At the r²SCAN level, Ba7InB6O18 in R-3 shows an average Ba Bader charge of 1.64 e, an average In Bader charge of 2.02 e, an average B Bader charge of 2.39 e and an average O Bader charge of -1.54 e.